Computed values

## LaAgTeSe (space group P21/c)
r²SCAN+rVV10 results
electron effective mass: 0.38 electron masses

## Cs4GeSb2Cl12 (space group R-3m)
r²SCAN+rVV10 results
band centre from the valence band top (filled shells, Sb 5s): -8.25 eV
electrons per atom (filled shells, Sb 5p): 2.0
electrons per atom (filled shells, Cl 3p): 5.5
band centre from the valence band top (filled shells, Cl 3p): -3.42 eV